{"compound": "Mg2CdO3", "space_group": "P-3m1", "method": "DFT (r2SCAN)", "square root of the per-axis mean-square displacement (MSD) of Mg at 0 K [Å]": 0.049, "square root of the per-axis mean-square displacement (MSD) of Cd at 0 K [Å]": 0.035, "square root of the per-axis mean-square displacement (MSD) of O at 0 K [Å]": 0.054}
{"compound": "ScNi2Si2", "space_group": "I4/mmm", "method": "DFT-PBEsol", "elastic stiffness constant C33 [GPa]": 257.8, "elastic stiffness constant C44 [GPa]": 81.00, "Poisson's ratio (Hill)": 0.314, "longitudinal wave velocity of the polycrystalline aggregate [km s⁻¹]": 6.767, "transverse elastic wave velocity in the polycrystal [km s⁻¹]": 3.523, "Debye temperature (elastic) [K]": 492.2}
{"compound": "Mg30FeVO32", "space_group": "P4/mmm", "method": "r2SCAN+U", "n(Fe 3d) per atom summed over filled states": 6.2, "mean energy of the filled iron 3d states measured from the valence band edge [eV]": -4.44, "n(V 3d) per atom summed over filled states": 3.6, "mean energy of the filled vanadium 3d states measured from the valence band edge [eV]": -1.07, "n(O 2p) per atom summed over filled states": 5.5, "mean energy of the filled oxygen 2p states measured from the valence band edge [eV]": -4.92}
{"compound": "Sr2FeSbO6", "space_group": "Fm-3m", "method": "r2SCAN+U", "spacing between the uppermost valence band and the next one of like spin [eV]": 0.21}